Calculated properties

Q: What does r2SCAN+rVV10 give for Cd₃TeSe₂ (space group Fdd2, No. 43)?
A: The isochoric specific heat capacity (298 K) is 0.233 J/g·K.

Q: What does r2SCAN+rVV10 give for NbAg₃Se₄ (space group P4̄3m, No. 215)?
A: The isochoric specific heat capacity (298 K) is 0.260 J/g·K.

Q: What does r2SCAN+U give for Mn₂CuCaBa₂F₁₄ (space group C2/c, No. 15)?
A: The isochoric specific heat capacity (298 K) is 0.569 J/g·K.

Q: What does DFT-r2SCAN give for Zr(C₂O₄)(OH)₂ (space group C2/c, No. 15)?
A: The isochoric specific heat capacity (298 K) is 0.714 J/g·K.

Task: estimate the DFT-r2SCAN result for Dy(SeO3)Cl (space group Pnma).
Answer: isochoric specific heat capacity (298 K) 0.371 J/g·K

Q: What does DFT-r2SCAN give for silver tetrafluoroaurate (space group I4/mcm, No. 140)?
A: The isochoric specific heat capacity (298 K) is 0.342 J/g·K.

Q: What does DFT-r2SCAN give for sodium bifluoride (space group R3̄m, No. 166)?
A: The isochoric specific heat capacity (298 K) is 1.09 J/g·K.

Task: estimate the DFT-r2SCAN result for NaAlAsO₄F (space group C2/c, No. 15).
Answer: isochoric specific heat capacity (298 K) 0.688 J/g·K

Q: What does DFT-r2SCAN give for Sr₃BaO₄ (space group Cmmm, No. 65)?
A: The isochoric specific heat capacity (298 K) is 0.391 J/g·K.

Task: estimate the DFT-r2SCAN result for ZnBeSe2 (space group Pmn21).
Answer: isochoric specific heat capacity (298 K) 0.378 J/g·K

Task: estimate the r2SCAN+U result for iron orthosilicate (space group R3̄, No. 148).
Answer: isochoric specific heat capacity (298 K) 0.615 J/g·K

Q: What does r2SCAN+rVV10 give for Bi₂Ca₂Sr₂O (space group I4/mmm, No. 139)?
A: The isochoric specific heat capacity (298 K) is 0.241 J/g·K.

Q: What does DFT-r2SCAN give for CsNdO2 (space group P63/mmc)?
A: The isochoric specific heat capacity (298 K) is 0.290 J/g·K.

Q: What does r2SCAN+rVV10 give for TaAg₃Se₃S (space group R3m, No. 160)?
A: The isochoric specific heat capacity (298 K) is 0.244 J/g·K.

Q: What does r2SCAN+rVV10 give for potassium hydrogen oxalate (space group P2₁/c, No. 14)?
A: The isochoric specific heat capacity (298 K) is 0.873 J/g·K.

Task: estimate the DFT-r2SCAN result for Na3ScCl6 (space group P21/c).
Answer: isochoric specific heat capacity (298 K) 0.723 J/g·K

Q: What does r2SCAN+rVV10 give for MgAs2Te4 (space group R-3m)?
A: The isochoric specific heat capacity (298 K) is 0.248 J/g·K.

Q: What does r2SCAN+U give for CoZnTeO₆ (space group P3̄1c, No. 163)?
A: The isochoric specific heat capacity (298 K) is 0.465 J/g·K.

Q: What does r2SCAN+U give for Ba3Hf2VO9 (space group C2/m)?
A: The isochoric specific heat capacity (298 K) is 0.320 J/g·K.

Task: estimate the r2SCAN+rVV10 result for copper(II) hexafluoroarsenate (space group P1̄, No. 2).
Answer: isochoric specific heat capacity (298 K) 0.654 J/g·K